Simulation summary

[DFT-r2SCAN] Ca2Zn2As3 (space group C2/m): mean on-site force constant Φ_ii of Ca = 70 N/m, mean on-site force constant Φ_ii of Zn = 79 N/m, mean on-site force constant Φ_ii of As = 115 N/m
[r2SCAN+rVV10] MgGa₂I₈ (space group C2/m): mean on-site force constant Φ_ii of Mg = 55 N/m, mean on-site force constant Φ_ii of Ga = 145 N/m, mean on-site force constant Φ_ii of I = 65 N/m
[r2SCAN+rVV10] Pb7SnTe8 (space group Fm-3m): mean on-site force constant Φ_ii of Pb = 42 N/m, mean on-site force constant Φ_ii of Sn = 35 N/m, mean on-site force constant Φ_ii of Te = 56 N/m
[r2SCAN+U] LiMnVF₆ (space group P321): mean on-site force constant Φ_ii of Li = 55 N/m, mean on-site force constant Φ_ii of Mn = 155 N/m, mean on-site force constant Φ_ii of V = 398 N/m, mean on-site force constant Φ_ii of F = 112 N/m
[r2SCAN+rVV10] Ba5Se4S (space group Immm): mean on-site force constant Φ_ii of Ba = 69 N/m, mean on-site force constant Φ_ii of Se = 61 N/m, mean on-site force constant Φ_ii of S = 53 N/m
[r2SCAN+U] double perovskite La₂CoPtO₆: mean on-site force constant Φ_ii of La = 175 N/m, mean on-site force constant Φ_ii of Co = 176 N/m, mean on-site force constant Φ_ii of Pt = 630 N/m, mean on-site force constant Φ_ii of O = 170 N/m
[r2SCAN+U] Rb₂LiVCl₆ (space group C2/m): mean on-site force constant Φ_ii of Rb = 18 N/m, mean on-site force constant Φ_ii of Li = 24 N/m, mean on-site force constant Φ_ii of V = 195 N/m, mean on-site force constant Φ_ii of Cl = 62 N/m
[DFT-r2SCAN] Be₂TeSe (space group P4̄m2): mean on-site force constant Φ_ii of Be = 112 N/m, mean on-site force constant Φ_ii of Te = 165 N/m, mean on-site force constant Φ_ii of Se = 144 N/m